First-principles data

With G0W0+BSE, we obtain for cubic double perovskite Ba2ScTaO6 a binding energy of the lowest direct exciton of 0.479 eV and a refractive index at 589 nm with excitons of 2.255.

With r2SCAN meta-GGA, we obtain for Mo2NiGa (F-43m, No. 216) (remark: doubtful: a missing or small moment may come from starting with too little spin, or none) a density of states within about 0.2 eV of the Fermi level of 0.881 states/eV per atom and a mean Fermi velocity of 2.853 10⁵ m/s.

With r2SCAN meta-GGA, we obtain for Tl2SiF6 (Fm-3m, No. 225) an elastic constant (C11) of 34.6 GPa, an elastic constant (C12) of 21.1 GPa and an elastic constant (C44) of 5.8 GPa.

With vdW-DF-cx, we obtain for ordered WSe0.5S1.5 (P3m1, No. 156) a volume of 18.3 Å³ per atom.